Computed values

compound; space group; functional; average Fermi velocity [10⁵ m/s]
La2PtGa; P4/mmm, tetragonal; HSE06 hybrid DFT; 4.771